Calculated properties

tetragonal Fe2BaC2 (#139); PBEsol; unit cell volume (10 atoms) 134.6 Å³; volume per atom 13.46 Å³
Re3Pt9B4 (P-62m); r2SCAN; unit cell volume (32 atoms) 429.8 Å³; volume per atom 13.43 Å³